Q: What does DFT (PBEsol) give for AgAlSe2O8 in C2/m?
A: The calculated band-gap energy is 1.28 eV.

Task: estimate the r2SCAN meta-GGA result for Al2Cu2Ru in Cm.
Answer: calculated band-gap energy 0.00 eV